crystal & symmetry & system & method & result \\
\hline
tetragonal AgCuAl$_2$S$_4$ & I$\bar{4}$2m & interstitial S ($\mathrm{S_{i}}$) & r2SCAN with HSE06 band edges & zero phonon line (hole capture at charge -1) 1.89 eV; relaxation energy (hole capture at charge -1) 0.91 eV; emission peak if radiative (hole capture at charge -1) 0.98 eV; emission width at 300 K (hole capture at charge -1) 0.52 eV \\
I-Cu2WS4 & I-42m & interstitial S & r2SCAN+rVV10 with HSE06 band edges & zero phonon line (electron capture at charge +1) 1.85 eV; relaxation energy (electron capture at charge +1) 0.06 eV; emission peak if radiative (electron capture at charge +1) 1.79 eV; emission width at 300 K (electron capture at charge +1) 0.13 eV \\